Computed values

Compound & Symmetry & Theory & Remark & Result \\
\hline
hexagonal Li$_6$CuZn & #187 & optB88-vdW & doubtful: the cell may not be fully relaxed & unit-cell volume 127.7 Å³; number of formula units Z 1 \\
trigonal AlBP$_2$ & #156 & DFT-PBEsol & - & unit-cell volume (4 atoms) 63.02 Å³ \\
triclinic K$_2$CaTiSe$_4$ & #1 & PET-OMat-S (machine-learned potential) & - & unit-cell volume 669.5 Å³; number of atoms in the cell 24; volume per atom 27.90 Å³ \\
orthorhombic Mn$_3$ZnCo$_2$Ga$_2$N$_2$ & #69 & PET-OMat-S (machine-learned potential) & - & unit-cell volume (40 atoms) 452.8 Å³ \\